{"compound": "ScPdIn₂", "space_group": "C2/m", "method": "PET-MAD-S 1.6 (machine-learned potential)", "unit cell volume [Å³]": 322.6, "number of atoms in the cell": 16}
{"compound": "hcp K", "space_group": "P63/mmc", "method": "PET-OMat-S (machine-learned potential)", "unit-cell volume [Å³]": 146.9, "number of atoms in the cell": 2}
{"compound": "4H-Ge", "method": "r2SCAN meta-GGA", "unit cell volume (8 atoms) [Å³]": 183.0, "volume per atom [Å³]": 22.87}
{"compound": "Sn4SSe2Te", "space_group": "Pmmm", "method": "GGA-PBE", "cell volume V [Å³]": 225.0, "number of formula units Z": 1, "volume per atom [Å³]": 28.13}
{"compound": "beta-Mg₃As₂", "method": "r2SCAN+rVV10", "volume of the unit cell (5 atoms) [Å³]": 105.0, "volume per atom [Å³]": 21.00}
{"compound": "Cs₄AgI₃", "space_group": "Cmmm", "method": "HISS+SOC", "volume of the conventional unit cell [Å³]": 939.9, "number of formula units Z": 2}
{"compound": "Tl₂In₃Br₈", "space_group": "C2/m", "method": "r2SCAN+rVV10", "unit-cell volume [Å³]": 838.0, "number of atoms in the cell": 26}
{"compound": "Sn2Ge5Te7", "space_group": "R-3m", "method": "r2SCAN meta-GGA", "unit cell volume (hexagonal axes) [Å³]": 1183, "number of formula units Z": 3}
{"compound": "HfZrSi₂S₈", "space_group": "P422", "method": "GGA-PBEsol", "conventional cell volume [Å³]": 215.2, "number of formula units Z": 1, "volume per atom [Å³]": 17.94}
{"compound": "zinc-blende BP", "space_group": "F-43m", "method": "WC", "conventional cell volume [Å³]": 93.83, "number of formula units Z": 4}
{"compound": "Na₂TaWO₆", "space_group": "R32", "method": "r2SCAN meta-GGA", "unit cell volume (hexagonal axes, Z = 6) [Å³]": 700.2}
{"compound": "RuIrCu₂", "space_group": "P-3m1", "method": "r2SCAN meta-GGA", "unit cell volume [Å³]": 103.7, "number of formula units Z": 2}